formula & space group & functional & cell volume V [Å³] & number of formula units Z \\
\hline
SnHgCuAgSe$_4$ & I-4, #82 & r2SCANh & 419.0 & 2 \\